Simulation summary

formula	symmetry	system	theory	longest distance from H to its first shell of neighbours [Å]	change in volume [%]
C12H8AgN5O3	C2, monoclinic	under 4 GPa pressure	r2SCAN+D3(BJ)	1.080	-14.75